DFT results

SrLaMnTiO6 [P1, No. 1]
functional: hybrid DFT (HSE06)
calculated band-gap energy: 2.74 eV

Nb3WS8 [C2/m, No. 12]
functional: DFT (r2SCAN)
calculated band-gap energy: 0.00 eV

Sc5Au [C2/m, No. 12]
functional: DFT (r2SCAN)
calculated band-gap energy: 0.00 eV

La5C2Cl9 [P-1, No. 2]
functional: hybrid DFT (HSE06)
calculated band-gap energy: 2.41 eV

Ba3Dy2P4S16 [Pbcn, No. 60]
functional: r2SCAN0
remark: 4f levels left out
calculated band-gap energy: 4.38 eV

Cs2Rb6KF [P1]
functional: hybrid DFT (HSE06)
calculated band-gap energy: 0.00 eV

Rb3CoF6 [C2/m, No. 12]
functional: hybrid DFT (HSE06)
calculated band-gap energy: 4.19 eV

Sn2Te5 [C2/m]
functional: hybrid DFT (HSE06)
calculated band-gap energy: 0.38 eV

LaSi [Cmcm, No. 63]
functional: DFT (r2SCAN)
calculated band-gap energy: 0.00 eV
measured: LaSi (Pnma): band gap 0 eV (metallic, no gap)

BaPtAu4 [Cmmm, No. 65]
functional: HSE12s
calculated band-gap energy: 0.00 eV

Li2Sn2Te3 [P21/c, No. 14]
functional: hybrid DFT (HSE06)
calculated band-gap energy: 0.00 eV

NpBr2Cl3 [Imm2]
functional: hybrid DFT (HSE06)
calculated band-gap energy: 2.05 eV